1. Sc15Pd4Al5 in R3m: r²SCAN conventional cell volume (hexagonal axes) 1489 Å³, number of formula units Z 3
2. Mn3SeO6 in R-3: PBE conventional cell volume (hexagonal axes, Z = 6) 679.7 Å³, volume per atom 11.33 Å³
3. TiTa7 in P4/mmm, No. 123: r2SCAN+rVV10 conventional cell volume 142.0 Å³, number of formula units Z 1
4. BeLa2Sb2Te in P-6m2, No. 187: PET-OMAD-S (machine-learned potential) conventional cell volume (6 atoms) 224.2 Å³
5. In2Ga2AsP3 in Pm: PBE conventional cell volume 193.9 Å³, number of formula units Z 1
6. HfZr2Nb2N5 in R3m, No. 160: r²SCAN conventional cell volume (hexagonal axes) 342.1 Å³, number of formula units Z 3, volume per atom 11.40 Å³
7. Lu7Pt16Cu8Al in P4/mmm, No. 123: r²SCAN conventional cell volume 505.0 Å³, number of formula units Z 1
8. AgIn3Sb2Se2 in P-4m2, No. 115: r²SCAN conventional cell volume 253.0 Å³, number of formula units Z 1, volume per atom 31.62 Å³